Simulation summary

- SnH<sub>4</sub> (space group C2/c, No. 15): rVV10 calculated E<sub>g</sub> (direct) 4.899 eV
- Nb<sub>4</sub>MoGe<sub>3</sub> (space group I4/mcm, No. 140): r2SCAN volume-normalised absorption cross-section of a small spherical particle in water over 400–700 nm 12 μm²/μm³, volume-normalised absorption cross-section of a small spherical particle in water over 700–1350 nm 3.9 μm²/μm³
- Sn<sub>2</sub>TeSe (space group R-3m, No. 166): r2SCAN+rVV10 stiffness coefficient c<sub>11</sub> 91.6 GPa, stiffness coefficient c<sub>12</sub> 23.5 GPa, stiffness coefficient c<sub>13</sub> 37.8 GPa, stiffness coefficient c<sub>33</sub> 74.0 GPa, stiffness coefficient c<sub>44</sub> 50.5 GPa, stiffness coefficient c<sub>14</sub> 21.9 GPa
- MgInAlTe<sub>4</sub> (space group I-4, No. 82), Mg monovacancy: r2SCAN+rVV10 with HSE06 band edges (remark: further charges may be stable) zero-phonon line for electron capture in charge state -1 1.09 eV, relaxation energy for electron capture in charge state -1 0.31 eV, ⟨ħω⟩ (e⁻ capture, initial q = -1) 19 meV, lower bound on the HR factor for electron capture at charge -1 16.4, configuration-coordinate crossing-point barrier for electron capture by the -1 charge state 0.49 eV, luminescence band maximum for radiative capture of an electron by the defect with charge -1 0.78 eV
- BaSr<sub>2</sub>F<sub>6</sub> (space group I4/mmm, No. 139), F self-interstitial, growth conditions giving the lowest defect formation energy: r2SCAN with HSE06 band edges ΔE<sub>f</sub>(q = -1) with the Fermi energy at the VBM 2.89 eV
- LiScO<sub>2</sub> (space group I4<sub>1</sub>/amd, No. 141): r2SCAN volume per atom 10 A^3/atom
- amorphous silicon yttrium oxynitride (Y/(Si+Y) = 0.15, N/(N+O) = 0.63): r2SCAN with HSE06's shift (remark: a learned potential made the glass) calculated Tauc gap 4.601 eV, optical constant n at 633 nm 1.904
- Sc<sub>6</sub>InAs<sub>2</sub>Se<sub>3</sub> (space group C2/m, No. 12): r2SCAN free-carrier plasma energy without interband screening 3.08 eV, lowest principal unscreened plasma frequency 2.85 eV, lowest plasmon frequency 17.51 eV, fraction of incident sunlight absorbed by an opaque specimen 56 %, daylight transmittance of a 10 nm film 44 %, width of the photon-energy range with hyperbolic dispersion 0.00 eV
- Sn<sub>2</sub>P<sub>3</sub>O<sub>10</sub> (space group P2<sub>1</sub>/m, No. 11): r2SCAN Sn 5s projected DOS at the Fermi level (states/eV per Sn atom) 0.49, Sn 5p projected DOS at the Fermi level (states/eV per Sn atom) 0.078, P 3p projected DOS at the Fermi level (states/eV per P atom) 0.016, O 2p projected DOS at the Fermi level (states/eV per O atom) 0.054
- CaSn<sub>5</sub>Te<sub>6</sub> (space group C2/m, No. 12), calculated at 300 K: r2SCAN+rVV10 isochoric volumetric heat capacity 1.27 MJ/(m³ K), third-order force as a percentage of the second-order force for classical thermal displacements 26
- orthorhombic YF<sub>3</sub>, interstitial Ga diffusion, +1 charge state: HSE06 migration energy along [0 1 0] 0.60 eV
- CuInSnSe<sub>4</sub> (space group I-4, No. 82): r2SCAN+rVV10 magnitude of C<sub>Q</sub>(In) 1.06 MHz, position of the highest-frequency peak in the indium NQR spectrum 0.177 MHz, zz component of the Sn electric-field-gradient tensor in its principal axis system 0.72 ×10²¹ V/m², asymmetry parameter of the electric field gradient at Sn 0.00, zz component of the Se electric-field-gradient tensor in its principal axis system -26.2 ×10²¹ V/m², asymmetry parameter of the electric field gradient at Se 0.79